Calculated properties

When the Se_As-Zn_Ga associate in zinc blende GaAs [F-43m] is calculated with HSE06 hybrid DFT, the binding energy (positive if they attract) (Se_As(+1) + Zn_Ga(-1) → Se_As–Zn_Ga(0)) is 0.53 eV.
When the F_N-Si_Ga associate in wurtzite GaN is calculated with HSE06 hybrid DFT, the binding energy (positive if they attract) (F_N(+2) + Si_Ga(+1) → F_N–Si_Ga(+3)) is -1.34 eV and the binding energy (positive if they attract) (F_N(0) + Si_Ga(+1) → F_N–Si_Ga(+1)) is -0.10 eV.
We ran HSE06 hybrid DFT on the Y_Hf-Y_Hf associate in m-HfO2 (remark: the host may rearrange around Y_Hf–Y_Hf(+1); the host may rearrange around Y_Hf(+1)) and found that its binding energy (positive if they attract) (Y_Hf(0) + Y_Hf(+1) → Y_Hf–Y_Hf(+1)) is 0.43 eV.
When the C_Si-V_O associate in α-quartz SiO2 [P3_221] is calculated with r2SCAN meta-GGA (remark: some electrons of C_Si(-2) may be the host's own; the host may rearrange around C_Si(-2)), the binding energy (positive if they attract) (C_Si(-2) + v_O(0) → C_Si–v_O(-2)) is 1.67 eV.
When interstitial H next to interstitial H in Cu2O [Pn-3m] is calculated with r2SCAN meta-GGA (remark: the host may rearrange around H_i–H_i(-2); the host may rearrange around H_i(-1)), the binding energy (positive if they attract) (H_i(-1) + H_i(-1) → H_i–H_i(-2)) is 0.59 eV.
When the O_N-O_N associate in β-Si3N4 is calculated with HSE06 hybrid DFT (remark: the host may rearrange around O_N(-1)), the binding energy (positive if they attract) (O_N(-1) + O_N(+1) → O_N–O_N(0)) is 1.24 eV.
We ran HSE06 hybrid DFT on the Ga_Zn-V_Zn associate in B4 ZnO and found that its binding energy (positive if they attract) (Fermi level at the valence band's top) is 0.09 eV, its binding energy (positive if they attract) (Fermi level at mid-gap) is 1.06 eV, its binding energy (positive if they attract) (Fermi level at the conduction band's bottom) is 1.06 eV and its binding energy (positive if they attract) (between neutral defects) is 2.54 eV.
When the B_Be-F_O associate in wurtzite BeO [P6_3mc] is calculated with HSE06 hybrid DFT (remark: B_Be–F_O(-4) can rearrange into a lower defect; B_Be–F_O(-4) may not be converged; B_Be–F_O can rearrange into a lower defect; B_Be(-4) can rearrange into a lower defect; B_Be(-4) may not be converged; some electrons of F_O(-3) may be the host's own), the binding energy (positive if they attract) (Fermi level at the conduction band's bottom) is -0.12 eV.